{"compound": "C24H20N2O12", "space_group": "P-1", "method": "r²SCAN+rVV10 shifted to the HSE06 gap", "direct-transition absorption onset at α = 1 × 10⁴ cm⁻¹ [eV]": 3.76, "computed absorption edge offset above Eg [eV]": 0.11, "direct-transition absorption onset at α = 10 × 10⁴ cm⁻¹ [eV]": 3.82, "direct absorption coefficient at 589 nm [per μm]": 0.00, "ideal solar cell efficiency for a 0.5 μm thick absorber with direct absorption only [%]": 0.4}
{"compound": "GdRbO2", "space_group": "R-3m", "method": "r²SCAN shifted to the HSE06 gap", "direct-transition absorption onset at α = 1 × 10⁴ cm⁻¹ [eV]": 5.14, "computed absorption edge offset above Eg [eV]": 0.18, "direct-transition absorption onset at α = 10 × 10⁴ cm⁻¹ [eV]": 5.44, "direct absorption coefficient at 589 nm [per μm]": 0.00, "ideal solar cell efficiency for a 0.5 μm thick absorber with direct absorption only [%]": 0.0}
{"compound": "FeCsBP3O11", "space_group": "Pnma", "method": "r²SCAN+U shifted to the HSE06 gap", "direct-transition absorption onset at α = 1 × 10⁴ cm⁻¹ [eV]": 4.20, "computed absorption edge offset above Eg [eV]": 0.05, "direct-transition absorption onset at α = 10 × 10⁴ cm⁻¹ [eV]": 4.39, "direct absorption coefficient at 589 nm [per μm]": 0.00, "ideal solar cell efficiency for a 0.5 μm thick absorber with direct absorption only [%]": 0.0}
{"compound": "FeBO3", "space_group": "Pnma", "method": "r²SCAN+U shifted to the HSE06 gap", "direct-transition absorption onset at α = 1 × 10⁴ cm⁻¹ [eV]": 3.63, "computed absorption edge offset above Eg [eV]": 0.07, "direct-transition absorption onset at α = 10 × 10⁴ cm⁻¹ [eV]": 3.77, "direct absorption coefficient at 589 nm [per μm]": 0.00, "ideal solar cell efficiency for a 0.5 μm thick absorber with direct absorption only [%]": 0.8}